Calculated properties

Within r2SCAN, G-phase Zr6Ni16Si7 is found to have a phonon energy ħω below which 50% of the resistivity ρ(77 K) arises of 21 meV.